r²SCAN run on CdGeSr (Pnma), (100) surface plane, Sr termination above Cd finished: surface energy σ = 0.74 J/m^2
r2SCAN+rVV10 run on CsRb2TlAt4 (Pmm2), (110) surface (remark: perhaps lowered by a distortion) finished: surface energy σ = 0.17 J/m^2
r²SCAN run on NbPt2Zn (P4/mmm), (100) surface plane, half a plane of Pt termination above NbZn finished: surface energy σ = 2.36 J/m^2
GGA-PBEsol run on ScHfN (P3m1), (0001) surface finished: surface energy σ = 1.69 J/m^2
r²SCAN run on Si4Ti5 (Pnma), (001) surface plane, 4 Ti termination above Si finished: surface energy σ = 2.37 J/m^2
HSE run on Hf2RuZn (P4/mmm), (110) surface, 11.4 Å film (remark: doubtful: it includes the strain energy of another functional's geometry) finished: surface energy σ = 1.96 J/m^2
r2SCAN+rVV10 run on CdBiAs (P3m1), (01-12) surface finished: surface energy σ = 0.60 J/m^2
r²SCAN run on TbRhO3 (Pnma), (100) surface, ending in 2 O over Tb finished: surface energy σ = 1.86 J/m^2